{"formula": "ScRhFeCd", "sg": "No. 119", "xc": "HSE12s", "remark": "doubtful: it relaxed to a cell whose proportions differ from the given one's by over 8%", "unit-cell volume [Å³]": 136.3, "number of atoms in the cell": 8, "volume per atom [Å³]": 17.04}
{"formula": "NaFeO2", "sg": "No. 12", "xc": "CHGNet 0.3.0 (machine-learned potential)", "remark": "doubtful", "unit-cell volume (8 atoms) [Å³]": 87.96}
{"formula": "PdTe5", "sg": "No. 10", "xc": "GGA-PBEsol", "unit-cell volume (Z = 1) [Å³]": 166.0}
{"formula": "ScNi4Pb", "sg": "No. 65", "xc": "BEEF-vdW", "unit-cell volume (Z = 2) [Å³]": 186.4}
{"formula": "Sc2InAlO6", "sg": "No. 146", "xc": "MACE-MPA-0 (machine-learned potential)", "unit-cell volume (hexagonal axes) [Å³]": 340.8, "number of formula units Z": 3, "volume per atom [Å³]": 11.36}
{"formula": "MnFe4Co2Al", "sg": "No. 51", "xc": "r²SCAN", "unit-cell volume [Å³]": 190.7, "number of formula units Z": 2}
{"formula": "Sc3PtGa5", "sg": "P-62m", "xc": "MS-B86bl", "unit-cell volume (Z = 1) [Å³]": 157.9}
{"formula": "HgZn7S4Se4", "sg": "No. 156", "xc": "Stillinger-Weber (force field)", "unit-cell volume [Å³]": 350.7, "number of formula units Z": 1}